DFT results

1. cubic PbCsCl3 (Pm-3m, #221): r2SCAN+rVV10 energy above the convex hull 27 meV/atom, E_coh 3.37 eV atom⁻¹, theoretical density 4.16 g/cm3, formation energy E_f calculated with spin–orbit coupling (SOC) -1.749 eV atom⁻¹ [measured: density = 4.168 g/cm³ (cubic perovskite, 323 K, X-ray)]
2. intermetallic Hf2NiGa3 (Cm, #8), (20-1) surface, ISPIN = 1: DFT (r2SCAN) surface energy 1.67 J m⁻²
3. intermetallic RhIn6 (P4/mmm, #123): BEEF-vdW E_f -0.09 eV atom⁻¹
4. LiMnSe2 (P-31m): DFT (r2SCAN) highest magnetic moment on any atom 4.22 μ_B, saturation magnetic polarisation J_s 0.64 T, abs(P(E_F)) 100 %, energy advantage of parallel spin alignment over the best alternative arrangement 75 meV per magnetic atom